{"formula": "GaSe", "case": "sheet, two layers, parallel, Se over a deeper Se", "xc": "r²SCAN+D4", "electron affinity [eV]": 3.83}
{"formula": "tetragonal AsLaSc", "sg": "P4/nmm", "xc": "r²SCAN+rVV10", "density [g/cm³]": 5.78}
{"formula": "MgAg4Ga3", "sg": "C2/m", "xc": "r2SCAN", "colour CIELAB (L*)": 91, "colour CIELAB (a*)": 0.00, "colour CIELAB (b*)": 0.00, "colour CIELAB (C*)": 0.00}
{"formula": "orthorhombic C2TaY", "sg": "Pnma", "xc": "r2SCAN", "states at Fermi level with spin-orbit coupling [per eV per atom]": 0.24, "cohesive energy with spin-orbit coupling [eV/atom]": 7.30}
{"formula": "orthorhombic O15Pb5Ti4Zr", "sg": "Cmm2", "xc": "r2SCAN", "electrons per atom (filled shells, Ti 3d)": 2.0, "band centre from the valence band top (filled shells, Ti 3d) [eV]": -3.54, "electrons per atom (filled shells, O 2p)": 4.9, "band centre from the valence band top (filled shells, O 2p) [eV]": -2.77}
{"formula": "triclinic O13S2Te2Yb2", "sg": "P-1", "xc": "r2SCAN", "energy above hull [meV/atom]": 0.0, "cohesive energy [eV/atom]": 4.68, "density [g/cm³]": 5.22, "formation energy with spin-orbit coupling [eV/atom]": -1.976}
{"formula": "cubic AlOsTaZn", "sg": "F-43m", "case": "temperature: 300", "xc": "r2SCAN", "lattice thermal conductivity in its best direction at 300 K by the Boltzmann equation in r2SCAN [W/(m K)]": 5.67, "mean lattice thermal conductivity with one isotope of each element at 300 K by the Boltzmann equation in r2SCAN [W/(m K)]": 5.71, "share of the heat-carrying phonons' scattering that is by four-phonon collisions at 300 K by the Boltzmann equation in r2SCAN [%]": 9.7, "free path beyond which half of the heat is carried at 300 K by the Boltzmann equation in r2SCAN [nm]": 25.9, "lattice thermal conductivity along a at 300 K by the Boltzmann equation in r2SCAN [W/(m K)]": 5.67, "lattice thermal conductivity along b at 300 K by the Boltzmann equation in r2SCAN [W/(m K)]": 5.67}
{"formula": "monoclinic BaNi2", "sg": "P21/m", "xc": "r²SCAN+SOC", "magnetic anisotropy constant [MJ/m³]": 0.31, "magnetic anisotropy energy [meV per magnetic atom]": 0.079, "spin magnetisation [T]": 0.16}